r²SCAN + SOC run on CsLi₂P [R3̄m, #166] finished: r2SCAN+SOC band gap = 1.00 eV